First-principles data

iron niobium telluride (FeNbTe2) (P2_1/c) | r2SCAN+rVV10 (remark: the magnetic order is undecided) | total magnetic moment per formula unit: 1.99 μ_B
lithium strontium copper oxide (LiSr6Cu2O9) (Immm) | r2SCAN+U (remark: the magnetic order is undecided) | total magnetic moment per formula unit: 0.00 μ_B
molybdenum antimonide (Mo26Sb) (Im-3m) | r2SCAN | total magnetic moment per formula unit: 0.00 μ_B
CeBiOS2 (P4/nmm) | r2SCAN+rVV10 | total magnetic moment per formula unit: 0.79 μ_B